| compound | symmetry | functional | remark | result |
|---|---|---|---|---|
| hexagonal LaPt5 | P6/mmm | DFT-PBEsol | - | volume of the unit cell (Z = 1) 109.7 Å³; volume per atom 18.28 Å³ |
| triclinic Cl2F4TiV | P1 | r2SCAN+U | - | unit cell volume (8 atoms) 126.8 Å³ |
| tetragonal Al2NbPt | P4/mmm | optB88-vdW | - | conventional cell volume 63.88 Å³; number of atoms in the cell 4 |
| cubic C3GeSi4 | P-43m | DFT (r2SCAN) | - | unit-cell volume 101.6 Å³; number of formula units Z 1 |
| rhombohedral Ga2In3P5 | R3m | GFN1-xTB (tight binding) | - | volume of the unit cell (hexagonal axes) 738.2 Å³; number of formula units Z 3; volume per atom 24.61 Å³ |
| MgRuB | Pnma | DFT (r2SCAN) | - | volume of the unit cell 144.4 Å³; number of atoms in the cell 12; volume per atom 12.03 Å³ |
| LaAgIn2Al | I-4m2 | PBEsol+D3 | - | cell volume V (10 atoms) 228.9 Å³; volume per atom 22.89 Å³ |
| CuGaSnSeS3 | C2/m | hybrid DFT (HSE06) | - | unit cell volume (28 atoms) 564.2 Å³ |
| monoclinic CuGe2P3 | Cm | r2SCAN+D3(BJ) | - | cell volume (Z = 2) 226.0 Å³ |
| cubic CuPd2Zn | Fm-3m | hybrid DFT (HSE06) | - | unit cell volume (Z = 4) 220.2 Å³ |
| orthorhombic CGeSnTa | Pmm2 | MACE-MPA-0 (machine-learned potential) | doubtful: it relaxed to a cell whose proportions differ from the given one's by over 8% | unit cell volume (4 atoms) 79.34 Å³ |
| monoclinic AlCu4Li | C2/m | HISS | doubtful: it relaxed to a cell whose proportions differ from the given one's by over 8% | conventional cell volume (12 atoms) 150.1 Å³ |